AlGaP2 (P-4m2, No. 115) by r2SCAN (remark: doubtful: it includes the strain energy of another functional's geometry) => energy of mixing from GaP and AlP in the F-43m structure 2.493 meV/atom